{"compound": "Sn4MgS5", "space_group": "#166", "method": "TPSS", "N(E) within ~0.2 eV of E_F [states/eV per atom]": 0.035}
{"compound": "ZrNiCuAl", "space_group": "#187", "system": "(11-20) surface, t_film = 8.3 Å", "method": "r2SCAN", "N(E) within ~0.2 eV of E_F [states/eV per atom]": 0.761}
{"compound": "TaNb6In", "space_group": "Pm-3", "method": "AM05+SOC", "N(E) within ~0.2 eV of E_F [states/eV per atom]": 0.957}
{"compound": "Ni2In3", "space_group": "P-3m1", "system": "+1.2% uniaxial strain along [0001]", "method": "r2SCAN", "N(E) within ~0.2 eV of E_F [states/eV per atom]": 0.310, "uniaxial stress (tension positive) [GPa]": 2.098}
{"compound": "CdSnGePAs", "space_group": "#1", "method": "optB86b-vdW", "N(E) within ~0.2 eV of E_F [states/eV per atom]": 0.097}
{"compound": "TiPdIn", "space_group": "#63", "method": "HSE06", "N(E) within ~0.2 eV of E_F [states/eV per atom]": 0.363, "spin polarization near the Fermi level [%]": -3.72, "maximum atom-resolved spin moment [Bohr magnetons]": 0.702}
{"compound": "SrRuGe3", "space_group": "I4mm", "method": "LAK", "N(E) within ~0.2 eV of E_F [states/eV per atom]": 0.541}
{"compound": "LaNiAl4Ge2", "space_group": "#166", "system": "biaxially strained by +2% in the (0001) plane", "method": "HSE06", "N(E) within ~0.2 eV of E_F [states/eV per atom]": 0.185, "elastic strain energy [meV/atom]": 9.357, "half-trace of the in-plane stress tensor (compression negative) [GPa]": 3.700}